{"formula": "h-boron nitride", "case": "nearest-neighbor Al_B–V_B pair", "xc": "DFT-HSE06", "remark": "Al_B–v_B(-3) has rearranged away from the named sites; Al_B–v_B(-3) may not be converged; shallow levels aren't counted", "lower limit of the stable charge-state range [e]": -3}
{"formula": "quartz (silica)", "sg": "P3221", "case": "nearest-neighbor Mg_Si–Zr_Si pair", "xc": "DFT-HSE06", "remark": "shallow levels aren't counted", "lower limit of the stable charge-state range [e]": -2}